Calculated properties

formula; space group; functional; remark; result
CaCo2ZrO6; R32; MACE-MPA-0 (machine-learned potential); -; conventional cell volume (hexagonal axes, 30 atoms) 314.8 Å³
Ti4C2SnPb; P2/m; r2SCAN; -; "cell volume V 123.3 Å³; number of formula units Z 1"
Tl4Ga4S6TeSe; Cm; r2SCAN; -; "unit cell volume 801.0 Å³; number of formula units Z 2"
BeZnSi2P4; Pc; HSE06; -; "unit cell volume (16 atoms) 285.1 Å³; volume per atom 17.82 Å³"
C12Cl8N4O2; C2/m; SevenNet-l3i5+D3(BJ) (machine-learned potential); -; "cell volume V (52 atoms) 820.5 Å³; volume per atom 15.78 Å³"
Be3TaN3; P63/mmc; r2SCAN; -; "cell volume 441.8 Å³; number of atoms in the cell 56"
MnIr4; I4/m; HSE06; not the ground state; "unit cell volume 140.8 Å³; number of formula units Z 2; volume per atom 14.08 Å³"
Sr3Al2P4; C2/c; r2SCAN; -; "unit cell volume 898.2 Å³; number of atoms in the cell 36; volume per atom 24.95 Å³"
BiSbS3; Pnma; MACE-MPA-0 (machine-learned potential); -; "unit cell volume 533.4 Å³; number of atoms in the cell 20; volume per atom 26.67 Å³"
zinc-blende FeN; F-43m; PBEsol; -; unit cell volume (8 atoms) 73.42 Å³
Y4ScAlN6; C2/m; HSE06; -; conventional cell volume (24 atoms) 313.9 Å³
Hf3Ti2NbN6; C2/m; r2SCAN; -; conventional cell volume (24 atoms) 259.2 Å³
Na2LiNiH6; Fm-3m; r2SCAN; -; "conventional cell volume 347.0 Å³; number of formula units Z 4"
Ti6Ga2P; P-62m; PBEsol; -; "volume of the unit cell (Z = 1) 139.7 Å³; volume per atom 15.52 Å³"
Rb3SnBr6; R-3; r2SCAN; -; "volume of the conventional unit cell (hexagonal axes) 2485 Å³; number of formula units Z 6"
YNi2Sn; Fm-3m; r2SCAN; -; "conventional cell volume 267.2 Å³; number of formula units Z 4"
NiGeS2; P-3m1; MACE-MPA-0 (machine-learned potential); -; "volume of the conventional unit cell 68.14 Å³; number of atoms in the cell 4; volume per atom 17.04 Å³"
AlAsO4; F-43m; B1WC; -; "unit cell volume 476.5 Å³; number of formula units Z 4"
Ga4As3Sb; Amm2; LDA; -; "volume of the unit cell (16 atoms) 378.2 Å³; volume per atom 23.64 Å³"
Cu3RhCo2Al6; Cmmm; vdW-DF2; -; "unit cell volume 324.6 Å³; number of atoms in the cell 24"
3R-MoS2; -; GFN1-xTB (tight binding); doubtful: it relaxed to a cell whose proportions differ from the given one's by over 8%; "unit cell volume (hexagonal axes, 9 atoms) 160.1 Å³; volume per atom 17.79 Å³"
CrCoF6; R-3; r²SCAN+rVV10; -; conventional cell volume (hexagonal axes, Z = 3) 268.5 Å³
C18H10Cl2O2S2; P21/c; r²SCAN+D3(BJ); -; conventional cell volume (Z = 2) 746.6 Å³
Si2CGe; P3m1; r2SCAN; -; "cell volume V (4 atoms) 60.84 Å³; volume per atom 15.21 Å³"